LDA run on trigonal Mg3ZnO4 in P3m1, #156 finished: unit cell volume = 92.10 Å³, number of atoms in the cell = 8
r2SCAN run on famatinite Cu3SbS4 in I-42m, #121 finished: unit cell volume (16 atoms) = 309.9 Å³
PBEsol run on hexagonal Co3Ni in P6_3/mmc, #194 finished: unit cell volume (Z = 2) = 82.96 Å³
r2SCAN run on rhombohedral CaPd2Zn in R-3m, #166 finished: unit cell volume (hexagonal axes) = 234.7 Å³, number of formula units Z = 3
HSE06 run on Zr2PdNiCu2In2 in P-4m2 finished: unit cell volume (8 atoms) = 132.1 Å³
HSE12 run on tetragonal NaHg2GaO4 in I-42m, #121 finished: unit cell volume (16 atoms) = 244.5 Å³
r2SCAN+U run on triclinic Li5V3Te7O30 in P1, #1 finished: unit cell volume = 559.4 Å³, number of atoms in the cell = 45, volume per atom = 12.43 Å³
r2SCAN run on orthorhombic K2Au3Pb in Pmma, #51 finished: unit cell volume = 345.2 Å³, number of formula units Z = 2
MACE-MPA-0 (machine-learned potential) run on monoclinic Zn2Sn2As3Sb in C2, #5 finished: unit cell volume = 441.8 Å³, number of atoms in the cell = 16
r2SCAN run on Zr3TlC2 in P63/mmc finished: unit cell volume = 200.8 Å³, number of formula units Z = 2
r2SCAN+rVV10 run on Na2Be4SiP2 in I4/mmm finished: unit cell volume = 260.6 Å³, number of formula units Z = 2
MACE-MPA-0 (machine-learned potential) run on monoclinic Sc4Pd3PtZn2 in Cm, #8 finished: unit cell volume = 368.7 Å³, number of atoms in the cell = 20
PBE+U run on tetragonal KVF6 (potassium hexafluorovanadate(V)) in P4_2/mcm, #132 finished: unit cell volume (16 atoms) = 268.2 Å³, volume per atom = 16.76 Å³
PBEsol run on Rb3Au3P2 in R-3m finished: unit cell volume (hexagonal axes) = 677.0 Å³, number of formula units Z = 3
PBEsol run on tetragonal Hf2GaSb3 in P-4m2, #115 finished: unit cell volume = 129.2 Å³, number of formula units Z = 1, volume per atom = 21.53 Å³
r2SCAN+rVV10 run on monoclinic SrLa5Sb6 in C2/m, #12 finished: unit cell volume (Z = 2) = 845.0 Å³
PBEsol run on luzonite-type In3GaAs4 in P-43m, #215 finished: unit cell volume (8 atoms) = 214.1 Å³
r2SCAN+rVV10 run on monoclinic V2MoTe6 in C2/m, #12 finished: unit cell volume (Z = 2) = 455.6 Å³, volume per atom = 25.31 Å³
r2SCAN run on hexagonal MnPdNi6 in P-6m2, #187 finished: unit cell volume = 92.38 Å³, number of formula units Z = 1, volume per atom = 11.55 Å³
r2SCAN run on hexagonal AlB2 (aluminium diboride) in P6/mmm, #191 finished: unit cell volume = 25.40 Å³, number of atoms in the cell = 3, volume per atom = 8.468 Å³
r2SCAN run on tetragonal YBi(PO4)2 in I-4m2, #119 finished: unit cell volume (24 atoms) = 300.7 Å³
MACE-MPA-0 (machine-learned potential) run on orthorhombic MgAu2P in Cmcm, #63 (remark: doubtful: it relaxed to a cell whose proportions differ from the given one's by over 8%) finished: unit cell volume (Z = 4) = 305.5 Å³
SevenNet-0 (machine-learned potential) run on tetragonal SiS2 in I-42d finished: unit cell volume = 278.5 Å³, number of formula units Z = 4
PBEsol run on tetragonal Ag16BiMg7O32 in I-4, #82 finished: unit cell volume (112 atoms) = 1292 Å³